- Na-Hg-Pb compound Na₂HgPb (F4̄3m): r2SCAN + SOC (remark: The undoped crystal's own electrons and holes change the coefficient by 10 μV/K or more up to 10²⁰ per cm³ at 300 K, up to 10²¹ at 600 K and up to 10²¹ at 900 K, and the second set's often at heavier doping and lower temperature too. Those values, of which some even have their sign reversed, hang on the overlap, and on giving electrons and holes the same relaxation time. r2SCAN can close a real gap. HSE06 gives these bands no gap) thermopower of the undoped material at 300 K assuming DOS-proportional scattering -7 μV K⁻¹, thermopower of the undoped material at 600 K assuming DOS-proportional scattering -6 μV K⁻¹, thermopower of the undoped material at 900 K assuming DOS-proportional scattering -1 μV K⁻¹
- strontium palladium bromide (SrPdBr₄) (I4̄m2): hybrid DFT (HSE06) calculated minimum vertical gap between the valence and conduction bands 2.26 eV, calculated Eg (with SOC) 2.15 eV
- calcium bismuth oxide (CaBi₂O₅) (Cmcm): DFT (r2SCAN) T_vis of a 10 nm film 89 %, width of the photon-energy range with hyperbolic dispersion 0.99 eV, average interband dielectric loss factor ε″ over the 800–2500 nm band 2.6
- Nb₄C₂SeSTe₂ (Cm): r2SCAN+D3(BJ) minimum optical phonon frequency ω_min at the Γ point (imaginary modes negative) 95.08 cm⁻¹
- Ca-Al compound CaAl₁₁ (I4₁/amd): DFT (r2SCAN) N_3d(EF) of Ca in states/(eV·Ca atom) 0.36, N_3p(EF) of Al in states/(eV·Al atom) 0.30
- Au-Ag compound AuAg (Pmmn): r2SCAN-L formation energy 0.0 eV per atom; vs lab value: Ag0.5Au0.5 (alloy, Fm-3m): formation enthalpy = -0.95 kcal/mol, or -0.0412 eV/atom (solid solution)
- amorphous Ge26As16Ga12Se34Te12: r2SCAN+D3 (remark: a learned potential made the glass) formation energy per atom (ΔEf) -0.154 eV per atom
- ordered Mg₀.₅Zn₀.₅O (Pmc2₁): HSEsol magnetization M 0.0 Bohr magnetons per atom
- PtIr3Al4 (Im-3m): MACE-MPA-0 (machine-learned potential) (remark: doubtful: the cell is unstable against strain in DFT) compression modulus 241 GPa
- Ce-Ir-Sn compound CeIr₂Sn₂ (P4/nmm): DFT (r2SCAN) magnetization M 0.0 Bohr magnetons per atom
- Fe₃(HPO₄)₄·4H₂O (P2₁/c): r2SCAN+U average atomic basin volume of iron from Bader analysis 8.3 Å3, average atomic basin volume of hydrogen from Bader analysis 1.7 Å3, average atomic basin volume of phosphorus from Bader analysis 2.8 Å3, average atomic basin volume of oxygen from Bader analysis 15.5 Å3
- lithium indium aluminum selenide (Li₂InAlSe₄) (I4̄): strained cells' levels (r2SCAN, without spin-orbit coupling) electron deformation potential 2.2 eV
- SrCu2SbAs (P4/nmm): DFT (r2SCAN) free-carrier plasma energy without interband screening 4.59 eV, smallest principal Drude plasma energy ħω_p 2.60 eV, energy of the lowest plasmon mode 14.11 eV, solar absorptance αs (opaque) 47 %, T_vis of a 10 nm film 50 %, width of the photon-energy range with hyperbolic dispersion 0.18 eV
- Ca₀.₂₅Y₀.₇₅Mn₂Ge₂ (I4/mmm), random substitutional alloy: DFT (r2SCAN) formation energy -0.6 eV per atom
- calcium indium silicide (Ca₂InSi₂) (Cmmm): DFT (r2SCAN) first-neighbor distance r(Si–Si) 2.36 Å, shortest In–Si distance 2.92 Å, shortest Ca–Si distance 3.06 Å
- cesium lanthanum osmium bromide (Cs₄La₆OsBr₁₃) (P1̄): r2SCAN+rVV10 formation energy -1.9 eV per atom